{"compound": "SnAs₂O₄", "space_group": "P2₁/c", "method": "DFT-r2SCAN", "elastic shear modulus [GPa]": 15.5, "elastic modulus [GPa]": 35.6, "Poisson's ratio σ": 0.15, "theoretical density [g cm⁻³]": 4.66, "K [GPa]": 16.6, "A_U": 0.62}